| formula | symmetry | case | method | FWHM of the defect emission band at 300 K [eV] | defect electron-phonon coupling strength (Huang-Rhys S) |
|---|---|---|---|---|---|
| ZnIn2SnP4 | I-42m, no. 121 | Pd_{In} defect | the study of a defect (r2SCAN, along one configuration coordinate) | 0.23 | 6.2 |